1. Heusler LiRh2Si: DFT (r2SCAN) volume of the conventional unit cell 189.4 Å³, number of atoms in the cell 16